Computed values

- Y4Mg3Ni2 [P2/m]: r2SCAN meta-GGA electric field gradient (EFG) Vzz at nickel nuclei 5.11 ×10²¹ V/m², nickel electric field gradient (EFG) asymmetry parameter 0.69, magnitude of CQ(Ni) 20.0 MHz, position of the highest-frequency peak in the nickel NQR spectrum 10.8 MHz
- Cr₃Mo₃Sn₂ [R-3, #148]: DFT (PBEsol) E_form 0.15 eV atom⁻¹
- Ti₂InC MAX phase: r2SCAN with spin–orbit coupling (remark: The undoped crystal's own electrons and holes change the coefficient by 10 μV/K or more up to 10²¹ per cm³ at 300 K, up to 10²¹ at 600 K and up to 10²¹ at 900 K, and the second set's often at heavier doping and lower temperature too. Those values hang on the overlap, and on giving electrons and holes the same relaxation time. r2SCAN can close a real gap. HSE06 gives these bands no gap) intrinsic electrical conductivity in the a direction divided by the relaxation time at 300 K 370 ×10¹⁸ per Ω m s, intrinsic electrical conductivity in the a direction divided by the relaxation time at 600 K 370 ×10¹⁸ per Ω m s, intrinsic electrical conductivity in the a direction divided by the relaxation time at 900 K 370 ×10¹⁸ per Ω m s, intrinsic σ/τ along c at 300 K 67 ×10¹⁸ per Ω m s, intrinsic σ/τ along c at 600 K 69 ×10¹⁸ per Ω m s, intrinsic σ/τ along c at 900 K 71 ×10¹⁸ per Ω m s
- RbSrIrCl₆ [P312, #149]: r2SCAN+rVV10 Ir–Cl nearest-neighbor distance 2.36 Å, Sr–Cl nearest-neighbor distance 2.87 Å, Rb–Cl nearest-neighbor distance 3.23 Å
- LiCoPtS₄ [Imma, #74]: r2SCAN meta-GGA conduction-band effective mass along b 0.40 mₑ, electron effective mass along c 0.52 mₑ, effective electron mass in the a direction 0.53 mₑ
- Fm-3m Pt(111) on P3121 GaAsO4(0001), fit 2: r2SCAN+rVV10 with HSE06 band edges (remark: this method failed a lab check: a barrier's change between two metals on one substrate) Ec − EF at the interface 1.53 eV, EF − Ev at the interface 3.78 eV
- GaN–a-Ta₀.₆Nb₀.₄O₁.₅₂N₀.₆₅ interface: r2SCAN with hybrid band edges (remark: a learned potential made the glass; this method failed a lab check: barrier for electrons) band offset CBM(Ta₀.₆Nb₀.₄O₁.₅₂N₀.₆₅) − CBM(GaN) 0.262 eV
- Fe₂In [P-3m1, #164]: HSE06 hybrid DFT density of states N(E) averaged over approximately EF ± 0.4 eV 0.283 states/eV per atom, spin polarisation near the Fermi level -25.13 %, max. atomic spin moment ms 2.910 μB
- Ca₃P₂F [C2/c, #15]: r2SCAN meta-GGA B/G 1.82, compressional wave velocity 5.61 km s⁻¹, transverse elastic wave velocity vt 3.16 km s⁻¹, average sound speed v_avg 3.51 km s⁻¹, Debye temperature (ΘD) 372 K, minimum lattice thermal conductivity κ_min 0.84 W/m·K
- Ca₂GeTe₃ [Immm, #71]: r2SCAN+rVV10 incompressibility 45 GPa
- cobalt distannide (CoSn₂) [C2/m, #12]: r2SCAN meta-GGA Co 3d PDOS at EF (states/eV/Co atom) 1.07, Sn 5s PDOS at EF (states/eV/Sn atom) 0.058, Sn 5p PDOS at EF (states/eV/Sn atom) 0.27
- Fe₂PdO₅ [C2/c, #15], at 300 K: r2SCAN+U size of cubic forces relative to harmonic forces in per cent for classical thermal motion 14, % of heat-carrying phonon scattering from 4ph processes 6, Wigner coherence term as a percentage of total κL 4
- C₁₈H₂₆N₂O₂₀Yb₂ [P-1, #2]: r2SCAN+rVV10 μ0M 0.036 T
- Ag₂F₅ [P-1, #2], (1 -1 0)-oriented surface, terminated by Ag over 2 F, from the bulk band edges: r2SCAN meta-GGA surface electron affinity (EA) 7.63 eV
- AsSeI [P2₁/c, #14]: r2SCANh calculated band gap Eg 2.36 eV
- BePuF₅ [C2/c, #15]: r2SCAN meta-GGA size of the spin moment per plutonium atom with spin-orbit interaction included 4.24 μB, total spin magnetization with SOC 4.85 μB per formula unit
- ordered Sb₂Te₁.₅Se₁.₅ [Cm, #8]: r2SCAN+rVV10 conduction-band effective mass along b 0.22 mₑ, electron m* at 13° relative to the c axis 0.24 mₑ, electron mass in a direction 13° away from the perpendicular to the b–c plane 0.28 mₑ
- Sr₄ZnAl [P4/mmm, #123]: r2SCAN meta-GGA E_form -0.12 eV atom⁻¹
- Nb6WFe [I4/mmm]: r2SCAN meta-GGA calculated band gap Eg 0.00 eV
- ordered Mg₀.₂₅Cd₀.₇₅ [Pm-3m, #221]: DFT (PBEsol) density of states N(E) averaged over approximately EF ± 0.2 eV 0.368 states/eV per atom, mean Fermi velocity ⟨vF⟩ 12.45 10⁵ m/s, Voigt–Reuss–Hill shear modulus 12.27 GPa, E_Hill 34.34 GPa, elastic stiffness constant C11 80.49 GPa, elastic stiffness constant C12 45.39 GPa [lab value: Mg0.25Cd0.75 (P63/mmc): shear modulus = 11 GPa (Voigt average from measured stiffnesses)]
- NaYS2 [R-3m]: r2SCAN meta-GGA 298 K rms displacement ⟨u_c²⟩^(1/2) of sodium atoms 0.121 Å, Na RMS displacement ⊥ c at 298 K 0.135 Å, 298 K rms displacement ⟨u_c²⟩^(1/2) of yttrium atoms 0.097 Å, Y RMS displacement ⊥ c at 298 K 0.079 Å, 298 K rms displacement ⟨u_c²⟩^(1/2) of sulfur atoms 0.093 Å, S RMS displacement ⊥ c at 298 K 0.088 Å
- YZn₁₇Al [R3m, #160]: r2SCAN meta-GGA mean net atomic charge of Y from Bader analysis 1.58 e, mean net atomic charge of Zn from Bader analysis -0.12 e, mean net atomic charge of Al from Bader analysis 0.53 e
- YAuO2 [R-3m]: DFT-LDA calculated band gap Eg 2.46 eV
- Mg₂Pd₂Ga [C2/c, #15]: r2SCAN meta-GGA average atomic basin volume of magnesium from Bader analysis 6.5 Å^3, average atomic basin volume of palladium from Bader analysis 26.8 Å^3, average atomic basin volume of gallium from Bader analysis 19.6 Å^3